Computed values

When Y2MgCS2 (space group P-3m1) is calculated with HSE06, the conventional cell volume (6 atoms) is 111.0 Å³.
We ran EAM (force field) on Fe2Pd8Ni (space group C2/m) and found that its unit cell volume (22 atoms) is 306.6 Å³ and its volume per atom is 13.94 Å³.
When B2 RuTa is calculated with r2SCAN+rVV10, the unit cell volume (Z = 1) is 31.36 Å³.
When Cs2GeF4Br2 (space group I4/mmm) is calculated with PBEsol, the unit-cell volume is 512.2 Å³, the number of atoms in the cell is 18 and the volume per atom is 28.46 Å³.
When CsLiO (space group P21/c) is calculated with r2SCAN, the volume of the conventional unit cell (Z = 4) is 244.6 Å³.
When KWF6 (space group P-1) is calculated with r2SCAN+U, the cell volume V is 119.0 Å³ and the number of formula units Z is 1.
We ran PBEsol on Cs2BaSnBr2Cl4 (space group I4/mmm) and found that its unit cell volume is 789.2 Å³ and its number of formula units Z is 2.
We ran r2SCAN on Pa2VRe3 (space group P63/mmc) and found that its cell volume is 218.0 Å³ and its number of formula units Z is 2.
We ran r2SCAN on Sr2HfZrO6 (space group P21/c) and found that its unit cell volume (20 atoms) is 274.9 Å³ and its volume per atom is 13.75 Å³.
We ran MACE-MPA-0 (machine-learned potential) on Nd2Li3Ag (space group R-3m) and found that its unit cell volume (hexagonal axes) is 426.5 Å³ and its number of atoms in the cell is 18.
We ran LDA on ScSbS3 (space group P21/m) and found that its volume of the unit cell (Z = 2) is 218.6 Å³.
When sphalerite ZnSe is calculated with TM, the volume of the conventional unit cell (8 atoms) is 178.5 Å³ and the volume per atom is 22.31 Å³.
We ran PBEsol on Sc3AlIn2F14 (space group Imm2) and found that its unit cell volume is 539.3 Å³ and its number of formula units Z is 2.
When Cu4Ag3In3Sn2 (space group R3m) is calculated with r2SCAN, the unit cell volume (hexagonal axes, 36 atoms) is 710.6 Å³ and the volume per atom is 19.74 Å³.
When Li2IrF (space group P63/mmc) is calculated with r2SCAN+rVV10, the unit cell volume is 83.04 Å³ and the number of atoms in the cell is 8.
When Cu3SbTe3Se (space group Cm) is calculated with PET-OMAD-S (machine-learned potential), the volume of the conventional unit cell (Z = 2) is 415.5 Å³ and the volume per atom is 25.97 Å³.
When Y2CoNiO6 (space group P4mm) is calculated with SevenNet-0 (machine-learned potential), the unit cell volume (10 atoms) is 114.6 Å³.
When Ba2AgPO6 (space group I4/m) is calculated with HISS, the conventional cell volume is 251.4 Å³, the number of formula units Z is 2 and the volume per atom is 12.57 Å³.
When In2O3 (space group Pnma) is calculated with PBE, the cell volume V is 255.4 Å³ and the number of formula units Z is 4.
When MgNiSc2Te4 (space group Fd-3m) is calculated with r2SCAN+rVV10, the volume of the conventional unit cell (Z = 8) is 1834 Å³.
When TaZr3Si2Ge2 (space group Pm) is calculated with PBE, the unit cell volume is 141.6 Å³ and the number of formula units Z is 1.
We ran PET-OMat-S+D3(BJ) (machine-learned potential) on Cd2AsBr (space group R3m) and found that its unit cell volume (hexagonal axes, 12 atoms) is 370.9 Å³.
When YbHBr (space group P4/nmm) is calculated with mBEEF, the unit cell volume is 122.3 Å³ and the number of atoms in the cell is 6.
When RaSn2P2 (space group Pnma) is calculated with r2SCAN, the conventional cell volume (Z = 4) is 580.6 Å³ and the volume per atom is 29.03 Å³.